* Fm-3m ZrO₂(110)/P-4m2 CdZnTe₂(112) [zincblende (110)] interface: r2SCAN+rVV10 with HSE06 band edges valence band offset Ev(ZrO₂) − Ev(CdZnTe₂) -3.05 eV, conduction band offset Ec(ZrO₂) − Ec(CdZnTe₂) 0.41 eV
* T2-MgAl₂C₂: r2SCAN √⟨u²⟩ per Cartesian component for Mg at 0 K 0.057 Å, √⟨u²⟩ per Cartesian component for Al at 0 K 0.044 Å, √⟨u²⟩ per Cartesian component for C at 0 K 0.054 Å
* FePt₂Cu₂ (C2/m): r2SCAN mean net atomic charge of Fe from Bader analysis 0.85 e, mean net atomic charge of Pt from Bader analysis -0.64 e, mean net atomic charge of Cu from Bader analysis 0.22 e
* InAs/AlAs₁₋ₓSbₓ (x = 0.0625) heterojunction grown on InP(001): HSE06 + spin-orbit coupling conduction band offset Ec(AlAs₀.₉₃₇₅Sb₀.₀₆₂₅) − Ec(InAs) 0.803 eV, valence band offset Ev(InAs) − Ev(AlAs₀.₉₃₇₅Sb₀.₀₆₂₅) 0.437 eV, theoretical bandgap of InAs 0.319 eV, theoretical bandgap of AlAs₀.₉₃₇₅Sb₀.₀₆₂₅ 1.56 eV
* Ca2FeRhO6 (P-1): HSE06 theoretical lowest direct bandgap 0.84 eV
* SrSn₃I₈ (R-3m): r2SCAN+rVV10 shifted to the HSE06 gap theoretical absorption edge offset above Eg 0.23 eV, direct absorption onset at α = 10 μm⁻¹ 3.21 eV, absorption coefficient at 589 nm from direct transitions 0.00 per μm, maximum theoretical PV efficiency for a 0.5-micrometer-thick absorber (direct absorption only) 5.9 %
* NaMgSb (P4/nmm): HSE06 E_form -0.6 eV atom⁻¹
* LiSr3Be3(BO3)3F4 (R3m): r2SCAN powder SHG coefficient 0.80 pm/V, maximum SHG coefficient d for parallel pump and harmonic polarizations 1.13 pm/V, Miller coefficient 0.237 pm/V